DFT results

We ran r²SCAN+rVV10 on a cubic InSb (110)/orthorhombic GeF2 (011) stack and found that its work of separation (WoS) is 0.203 J/m2, its d_min (film–substrate) is 2.32 angstrom and its interface dipole is -0.0334 eV.
We ran r²SCAN+rVV10 on P63/mmc Na3Sb(0001) on R-3c Al2O3(0001), fit 3 and found that its work of separation (WoS) is 1.38 J/m2, its d_min (film–substrate) is 2.19 angstrom and its interface dipole is -0.771 eV.
When a hexagonal Ti3SiC2 (0001)/tetragonal MgGeAs2 (100) stack is calculated with r²SCAN+rVV10 (remark: this method failed a lab check: work of separation), the work of separation (WoS) is 3.54 J/m2.
We ran r²SCAN+rVV10 on F-43m BeS(100) on P-4m2 HgCdTe2(100) [zincblende (110)] and found that its work of separation (WoS) is 0.31 J/m2, its d_min (film–substrate) is 2.46 angstrom and its interface dipole is 0.66 eV.
When Rh (001) in contact with bismite-structured Bi2O3 (010) is calculated with r²SCAN+rVV10 (remark: this method failed a lab check: a work of adhesion's change between two substrates), the interfacial cleavage energy is 1.43 J/m2, the W_adh (upper limit 2 × metal surface energy) is 1.43 J/m2 and the wetting angle θ is 122 deg.
When a cubic HfO2 (111)/cubic CaSe (100) stack is calculated with r²SCAN+rVV10, the work of separation (WoS) is 0.69 J/m2, the d_min (film–substrate) is 2.25 angstrom and the interface dipole is 0.38 eV.
We ran r²SCAN+rVV10 on an InSe (0001) [P-6m2]/cubic PbS (100) stack, fit 2 and found that its work of separation (WoS) is 0.293 J/m2, its d_min (film–substrate) is 3.41 angstrom and its interface dipole is 0.160 eV.
When an orthorhombic Cu3Al (001)/tetragonal NbAs (101) stack is calculated with r²SCAN+rVV10, the work of separation (WoS) is 2.44 J/m2, the d_min (film–substrate) is 2.25 angstrom and the contact potential difference Φ(Cu3Al) − Φ(NbAs) is 0.31 eV.
We ran r²SCAN+rVV10 on a rhombohedral KPrS2 (10-14)/cubic PbSe (100) stack and found that its work of separation (WoS) is 0.833 J/m2, its d_min (film–substrate) is 2.89 angstrom and its interface dipole is -0.856 eV.
When Mg (0001) in contact with Hf-ended orthorhombic perovskite-structured SrHfO3 (101) is calculated with r²SCAN+rVV10 (remark: this method failed a lab check: a work of adhesion's change between two substrates), the interfacial cleavage energy is 0.96 J/m2, the W_adh (upper limit 2 × metal surface energy) is 0.96 J/m2 and the wetting angle θ is 64 deg.
We ran r²SCAN+rVV10 on a tetragonal CoSn2 (110)/cubic BAs (110) stack (remark: this method failed a lab check: work of separation) and found that its work of separation (WoS) is 1.48 J/m2.
We ran r²SCAN+rVV10 on Fm-3m Ir(100) on P63mc AlN(10-10), fit 2 (remark: this method failed a lab check: work of separation) and found that its work of separation (WoS) is 3.26 J/m2.
When a rhombohedral Bi2GeTe4 (0001)/trigonal SrMg2N2 (0001) stack is calculated with r²SCAN+rVV10, the work of separation (WoS) is 0.507 J/m2, the d_min (film–substrate) is 2.91 angstrom and the interface dipole is 0.823 eV.
We ran r²SCAN+rVV10 on an orthorhombic BaAg2 (011)/hexagonal BN (0001) stack (remark: this method failed a lab check: work of separation) and found that its work of separation (WoS) is 0.34 J/m2.
When a tetragonal InGaAs2 (100) [zincblende (110)]/cubic InP (110) stack is calculated with r²SCAN+rVV10, the interfacial separation energy per unit area is 1.64 J/m2, the closest approach of atoms across the junction is 2.37 angstrom and the interface dipole is 0.09 eV.
When a trigonal BaMg2Sb2 (0001)/cubic GaAs (110) stack, fit 4 is calculated with r²SCAN+rVV10, the work of separation (WoS) is 0.673 J/m2, the d_min (film–substrate) is 2.54 angstrom and the interface dipole is -0.975 eV.
We ran r²SCAN+rVV10 on a cubic NaBr (100)/tetragonal CdSnAs2 (110) stack, fit 3 and found that its work of separation (WoS) is 0.292 J/m2, its d_min (film–substrate) is 2.89 angstrom and its interface dipole is -0.617 eV.
When P63/mmc Zn(0001) on F-43m SiGe(110) is calculated with r²SCAN+rVV10 (remark: this method failed a lab check: work of separation), the work of separation (WoS) is 1.32 J/m2.
We ran r²SCAN+rVV10 on an orthorhombic SrN6 (113)/tetragonal CuInS2 (101) stack and found that its work of separation (WoS) is 0.652 J/m2, its d_min (film–substrate) is 2.32 angstrom and its interface dipole is -1.34 eV.
When a rhombohedral LiRhO2 (10-14)/tetragonal InGaAs2 (001) [zincblende (100)] stack is calculated with r²SCAN+rVV10, the work of separation (WoS) is 1.37 J/m2, the d_min (film–substrate) is 1.92 angstrom and the interface dipole is -0.76 eV.
When a tetragonal NbIr (110)/cubic AlP (110) stack is calculated with r²SCAN+rVV10 (remark: this method failed a lab check: work of separation), the work of separation (WoS) is 2.93 J/m2.
When a cubic LaN (100)/rhombohedral MoS2 (0001) stack is calculated with r²SCAN+rVV10, the work of separation (WoS) is 0.686 J/m2, the d_min (film–substrate) is 3.23 angstrom and the interface dipole is -1.63 eV.
We ran r²SCAN+rVV10 on a tetragonal IrO2 (101)/rhombohedral LaAlO3 (10-11) stack, fit 3 (remark: this method failed a lab check: work of separation) and found that its work of separation (WoS) is 1.74 J/m2.
We ran r²SCAN+rVV10 on a cubic Ag (111)/monoclinic Ba2TiO4 (10-1) stack (remark: this method failed a lab check: work of separation) and found that its work of separation (WoS) is 0.804 J/m2.
When a cubic K2S (111)/hexagonal MoSe2 (0001) stack is calculated with r²SCAN+rVV10, the work of separation (WoS) is 0.250 J/m2, the d_min (film–substrate) is 3.27 angstrom and the interface dipole is -1.28 eV.
We ran r²SCAN+rVV10 on a cubic Si (110)/tetragonal ScVO4 (101) stack and found that its work of separation (WoS) is 1.04 J/m2, its d_min (film–substrate) is 1.73 angstrom and its interface dipole is 1.29 eV.
We ran r²SCAN+rVV10 on a monoclinic La2SiO5 (100)/cubic CsBr (110) stack and found that its work of separation (WoS) is 0.63 J/m2, its d_min (film–substrate) is 2.96 angstrom and its interface dipole is -0.04 eV.
We ran r²SCAN+rVV10 on Pnma TiSi(210) on Im-3m Mo(100) and found that its work of separation (WoS) is 3.99 J/m2, its d_min (film–substrate) is 2.38 angstrom and its contact potential difference Φ(TiSi) − Φ(Mo) is 0.445 eV.
When a tetragonal BaWO4 (001)/cubic SiGe (110) stack is calculated with r²SCAN+rVV10, the work of separation (WoS) is 0.68 J/m2, the d_min (film–substrate) is 1.74 angstrom and the interface dipole is -1.94 eV.
When a cubic NiSi2 (110)/tetragonal Bi2OS2 (001) stack is calculated with r²SCAN+rVV10 (remark: this method failed a lab check: work of separation), the work of separation (WoS) is 0.63 J/m2.
We ran r²SCAN+rVV10 on an orthorhombic Mo2C (101)/hexagonal YSF (0001) stack (remark: this method failed a lab check: work of separation) and found that its work of separation (WoS) is 1.19 J/m2.
We ran r²SCAN+rVV10 on a cubic BeS (100)/cubic ZnS (100) stack, fit 2 and found that its work of separation (WoS) is 1.46 J/m2, its d_min (film–substrate) is 2.04 angstrom and its interface dipole is 0.0963 eV.